DFT results

* åkermanite-type Ba₂CoGe₂O₇, (110)-oriented surface, Ba termination above 2 O, from the bulk band edges: r2SCAN+U conduction band minimum below the vacuum level 1.1 eV
* O₄TiZn₂ in Fd3̄m, no. 227: r2SCAN ion-clamped dielectric constant 4.59, ionic part of the relative permittivity 9.47, refractive index 2.14, birefringence 0.000, optical reflectivity at photon energies below Eg 0.132, clamped-ion polarisability 9.76 Å³ per formula unit [observed: refractive index 2.17 (at 589 nm)]